Calculated properties

FrInS2 (space group C2/c, no. 15) was studied in PBEsol, where its unit cell volume (16 atoms) equals 557.3 Å³.
Within TPSS, Ge5Se2Te3 (space group R-3m) is found to have a unit cell volume (hexagonal axes) of 753.7 Å³ and a number of atoms in the cell of 30.
Within MACE-MPA-0 (machine-learned potential), ReO3 (space group P6/mmm, no. 191) is found to have a unit cell volume of 42.88 Å³, a number of atoms in the cell of 4 and a volume per atom of 10.72 Å³.
LiLu2NbO6 (space group R3, no. 146) was studied in HSE06, where its unit cell volume (hexagonal axes) equals 385.5 Å³ and its number of formula units Z equals 3.
Within r2SCAN, K2ZnO(O2) (space group Cmc21) is found to have a unit cell volume of 421.4 Å³ and a number of formula units Z of 4.
frankdicksonite (BaF2) was studied in PW91, where its cell volume V (12 atoms) equals 244.6 Å³.
Cu2ZnSnSe4 (space group I-42m) was studied in r2SCAN, where its conventional cell volume equals 370.1 Å³ and its number of atoms in the cell equals 16.
Fr4ZnAsP (space group R3m, no. 160) was studied in PET-MAD-S 1.6 (machine-learned potential), where its cell volume V (hexagonal axes) equals 947.2 Å³ and its number of atoms in the cell equals 21.
In3GaP4 (space group P-43m, no. 215) was studied in PET-OMat-S (machine-learned potential), where its conventional cell volume equals 199.6 Å³, its number of formula units Z equals 1 and its volume per atom equals 24.95 Å³.
Within HSE03, ZrTiSi (space group I4/mmm) is found to have a cell volume of 209.3 Å³, a number of formula units Z of 4 and a volume per atom of 17.44 Å³.
Within r²SCAN0+SOC, Cd4HgSeTe4 (space group I-4, no. 82) is found to have a conventional cell volume of 666.7 Å³ and a number of atoms in the cell of 20.
Sr2TiCrO6 (space group P4/mmm, no. 123) was studied in PBEsol, where its unit cell volume equals 113.7 Å³, its number of formula units Z equals 1 and its volume per atom equals 11.37 Å³.
SrBiI (space group Imm2, no. 44) was studied in r²SCAN+rVV10, where its unit cell volume equals 424.3 Å³ and its number of atoms in the cell equals 12.
NaAg2TlSe2 (space group P-3m1, no. 164) was studied in PBEsol, where its unit cell volume (6 atoms) equals 140.5 Å³.
Within r2SCAN, YHfAu4 (space group P4/mmm) is found to have a cell volume V (6 atoms) of 116.9 Å³ and a volume per atom of 19.49 Å³.
Within PBEsol, Hf3ZrO8 (space group Amm2) is found to have a volume of the conventional unit cell of 262.7 Å³ and a number of atoms in the cell of 24.
Within PBE, TaVO5 (space group I4mm, no. 107) is found to have a unit cell volume of 240.7 Å³, a number of atoms in the cell of 14 and a volume per atom of 17.19 Å³.
CoSbS (space group Pca2_1, no. 29) was studied in SCAN0, where its unit cell volume equals 197.3 Å³ and its number of formula units Z equals 4.
Within HSE12s, paramontroseite VO2 (space group Pnma) is found to have a cell volume (Z = 4) of 127.6 Å³.
Within PBEsol, Ti2VNi (space group P4/mmm, no. 123) is found to have a volume of the conventional unit cell (Z = 1) of 55.02 Å³.
Within LDA, L12 Pt3Zn is found to have a unit cell volume of 57.34 Å³ and a number of atoms in the cell of 4.
Within r2SCAN, HfAuZnIn (space group F-43m, no. 216) is found to have a unit-cell volume (16 atoms) of 297.2 Å³.
TbRu4Au (space group F-43m, no. 216) was studied in PBEsol, where its unit cell volume (Z = 4) equals 387.1 Å³ and its volume per atom equals 16.13 Å³.
Within PBEsol, ScAl6BN8 (space group P3m1) is found to have a unit cell volume of 165.8 Å³, a number of atoms in the cell of 16 and a volume per atom of 10.36 Å³.
Within r2SCAN, CsBe4Sb3 (space group P4/mmm, no. 123) is found to have a cell volume V (Z = 1) of 188.5 Å³.
Within r2SCAN, YPt5Ge2 (space group Immm) is found to have a volume of the unit cell (Z = 2) of 275.2 Å³.
Within HSEsol, 1T-VSe2 is found to have a unit cell volume (Z = 1) of 61.89 Å³.
Within MACE-MPA-0 (machine-learned potential), RbCuSeTe2 (space group C2/c, no. 15) is found to have a conventional cell volume of 625.2 Å³ and a number of atoms in the cell of 20.
Na2AgSb (space group R3m, no. 160) was studied in r²SCAN+rVV10, where its unit cell volume (hexagonal axes) equals 288.6 Å³, its number of atoms in the cell equals 12 and its volume per atom equals 24.05 Å³.
Within r²SCAN+rVV10, YOCl (space group R-3m) is found to have a volume of the conventional unit cell (hexagonal axes, Z = 6) of 345.6 Å³.
Within r2SCAN, Cu24Al7Si (space group Imm2, no. 44) is found to have a unit-cell volume (Z = 2) of 767.4 Å³.
Li2PtH4 (space group I4/mmm) was studied in r²SCAN+rVV10, where its cell volume (Z = 2) equals 129.5 Å³ and its volume per atom equals 9.250 Å³.